DFT results

wurtzite ZnTe
functional: r2SCAN
slope of Eg(T) at room temperature from lattice expansion alone: -0.17 meV/K
zero-point lattice expansion (ZPLE) contribution to the band gap ZPR: -23 meV
band gap shift at room temperature due to zero-point and thermal lattice expansion: -58 meV